[r²SCAN+rVV10] Y2SiI2 (space group P-3m1): mean Bader charge (Y) = 1.78 e, mean Bader charge (Si) = -2.13 e, mean Bader charge (I) = -0.71 e
[r²SCAN+rVV10] tetragonal ordered Mg0.5Hg0.5Te (space group I-42d, no. 122): mean Bader charge (Mg) = 1.60 e, mean Bader charge (Hg) = 0.20 e, mean Bader charge (Te) = -0.90 e
[r2SCAN meta-GGA] hexagonal Ca1 Sn6 Ta6 (space group P6/mmm, no. 191): mean Bader charge (Ca) = 1.32 e, mean Bader charge (Ta) = 0.44 e, mean Bader charge (Sn) = -0.66 e
[r2SCAN meta-GGA] CaSn7 (space group Fm-3m): mean Bader charge (Ca) = 1.33 e, mean Bader charge (Sn) = -0.19 e
[r2SCAN meta-GGA] TlBa2SbO6 (space group Fm-3m): mean Bader charge (Tl) = 1.71 e, mean Bader charge (Ba) = 1.60 e, mean Bader charge (Sb) = 3.04 e, mean Bader charge (O) = -1.33 e
[r²SCAN+rVV10] orthorhombic Cs1 La1 Te3 Zn1 (space group Cmcm, no. 63): mean Bader charge (Cs) = 0.79 e, mean Bader charge (La) = 1.75 e, mean Bader charge (Zn) = 0.52 e, mean Bader charge (Te) = -1.02 e
[r2SCAN meta-GGA] monoclinic Au3 Ba5 (space group C2/m, no. 12): mean Bader charge (Ba) = 1.01 e, mean Bader charge (Au) = -1.69 e
[r2SCAN meta-GGA] orthorhombic Au3 Ba2 P1 (space group Pmm2, no. 25): mean Bader charge (Ba) = 1.38 e, mean Bader charge (Au) = -0.67 e, mean Bader charge (P) = -0.75 e